According to r²SCAN, HfCrSn₂ intermetallic (Cmmm, no. 65) has a unit cell volume of 491.0 Å³ and a number of atoms in the cell of 24. According to SevenNet-l3i5 (machine-learned potential), barium titanium ruthenium oxide (Ba₂TiRuO₆) (P4/mmm, no. 123) has a cell volume V (10 atoms) of 132.4 Å³ and a volume per atom of 13.24 Å³. According to PBE, ordered Si₀.₅Ge₂.₅P₄ (Pm, no. 6) has a conventional cell volume of 328.1 Å³ and a number of atoms in the cell of 14. According to MS2, cubic perovskite Rh₃YB has a conventional cell volume (Z = 1) of 72.42 Å³. At the r²SCAN level, La2CoMnO6 (C2/m) shows a volume of the conventional unit cell (Z = 2) of 233.4 Å³ and a volume per atom of 11.67 Å³. According to PBEsol, Ni₂AuBi intermetallic (Fm3̄m, no. 225) has a unit cell volume of 246.7 Å³ and a number of atoms in the cell of 16. At the SevenNet-0 (machine-learned potential) level, CdAcPO (P4/nmm, no. 129) shows a unit cell volume (8 atoms) of 171.5 Å³. According to PET-OMat-S (machine-learned potential), CaTiB4C4 (P4/m) has a unit cell volume of 94.06 Å³, a number of formula units Z of 1 and a volume per atom of 9.406 Å³. At the HSE06 level, PdAl intermetallic (Pnma, no. 62) shows a unit cell volume (8 atoms) of 115.1 Å³. According to r²SCAN, MnRu₂Ir₅ intermetallic (I4/mmm, no. 139) has a volume of the unit cell (Z = 2) of 222.6 Å³. At the PBEsol level, TiPd₂In intermetallic (P4/mmm, no. 123) shows a unit-cell volume of 65.44 Å³ and a number of formula units Z of 1. At the PET-OMAD-S (machine-learned potential) level, strontium ruthenium silicide (SrRu₂Si₂) (I4/mmm, no. 139) shows a unit cell volume of 176.3 Å³, a number of atoms in the cell of 10 and a volume per atom of 17.63 Å³. According to PBE, CrMn₃S₃Cl₃ (C2/m, no. 12) has a cell volume of 852.4 Å³ and a number of formula units Z of 4. According to r2SCAN+rVV10, NiN₂S₂ (C2/m, no. 12) has a unit-cell volume of 180.4 Å³, a number of formula units Z of 2 and a volume per atom of 18.04 Å³. According to MS-B86bl, Mg4IrCu (I422) has a unit-cell volume of 219.2 Å³ and a number of atoms in the cell of 12. At the PBEsol level, Pb2CaB2Se6 (C2/m) shows a unit cell volume (22 atoms) of 559.9 Å³.